{"formula": "Ni2ZnAgF8", "sg": "C2/m", "xc": "r²SCAN+U", "CBM effective mass [m_0]": 3.00}
{"formula": "NaClF2", "sg": "P63/mmc", "xc": "r²SCAN shifted to the HSE06 gap", "RI at 589 nm (polarization ⊥ c)": 1.38, "refractive index at 589 nm for light polarized along c": 1.91}
{"formula": "RhAuCs2F6", "sg": "Fm-3m", "xc": "r2SCAN", "formation enthalpy [eV per atom]": -2.09}
{"formula": "red copper oxide", "case": "Ni interstitial migration, cuprite, q=0", "xc": "r2SCAN", "remark": "At the highest saddle the closed shell isn't the lowest electronic state; this method missed its lab check", "three-dimensional diffusion barrier [eV]": 0.54}
{"formula": "H2BrI", "sg": "Cm", "xc": "r²SCAN+rVV10", "electron mass 2° off the [101] direction [m_0]": 0.28, "electron mass 2° off the [10−1] direction [m_0]": 1.1, "electron effective mass along the b axis [m_0]": 2.0}
{"formula": "VNa2CsO4", "sg": "I-42m", "xc": "DD-RSH-CAM", "calculated bandgap energy [eV]": 7.56}
{"formula": "Pd9Ce2Sb3", "sg": "Cmcm", "xc": "r2SCAN", "Fermi-level DOS including spin-orbit effects [per eV per atom]": 0.54}
{"formula": "PbSm2ZrO7", "sg": "P2/c", "case": "(011) surface", "xc": "r2SCAN", "remark": "may be polar", "specific surface energy [J/m²]": 1.04}